TaNb4Sb2 [I4/mmm, no. 139] by r²SCAN+rVV10 => mass density 9.59 g cm⁻³, energy above the convex hull of competing phases 202 meV/atom, cohesive energy Ec 6.00 eV/atom, DOS at EF 0.74 per eV per atom
Ir6Zn3ZrAl2 [Immm, no. 71], (100) in-plane biaxial strain of +1.5%, no out-of-plane cell relaxation by r²SCAN+SOC => computed E_gap 0.0 eV
Y(SeO3)F [P21/c], at 300 K by r²SCAN => median mean free path of heat-carrying phonons 22 nm, median vg of heat-carrying phonons 2.6 km/s, median relaxation time of heat-carrying phonons 6.5 ps
(10-1)-oriented Sr2GdBiO6 surface [P21/c, no. 14] by r²SCAN => E_surf 1.1 J m-2
gamma-MnO(OH) [P21/c, no. 14], 600 K by r²SCAN+U => phonon thermal conductivity (κph) 8.5 W/m-K, monoisotopic lattice thermal conductivity 8.5 W/m-K, lattice contribution to the thermal conductivity with 100 nm grains 6.6 W/m-K, lattice thermal diffusivity αL 2.2 mm²/s, ρc_v 3.86 MJ/(m³ K), heat-capacity-weighted anharmonic linewidth-to-frequency ratio in percent 3.4
(110)-oriented Ni7GaSi16 surface [Fm-3m, no. 225], non-spin-polarized by r²SCAN => E_surf 1.0 J m-2
CoAl2O4 spinel by r²SCAN+U => bulk modulus 211 GPa
Ca2AlCrF10 [P-1, no. 2], at 6 GPa by HSE => computed E_gap 5.7 eV
Li5MnOF5 [P-6m2, no. 187] by r²SCAN+U => valence-band hole effective mass within the ab plane 2.0 m0
2H-CuScO2, Cu vacancy, at the allowed chemical potentials that minimize its formation energy by r²SCAN with HSE06 band edges (remark: further charges may be stable) => E_form at the VBM (q = -1) 2.02 eV
XeF4 [I4/m, no. 87], at 4 GPa by HSE06+D3 => lattice constant a 5.314 Å, unit cell dimension c 4.959 Å, mass density 4.916 g cm⁻³, avg. NN distance rNN 1.945 Å, shortest center-to-vertex distance in the F coordination polyhedron 1.945 Å, maximum first-shell F–neighbour separation r_max 1.945 Å; vs experiment: XeF4 (solid, P21/c) at ambient pressure: density 4.04 g/cm³ (298 K)
YPd2Ag [P4/mmm] by r²SCAN => real part of the dielectric function at 633 nm 0.50, imaginary part of the dielectric constant at a wavelength of 633 nm 23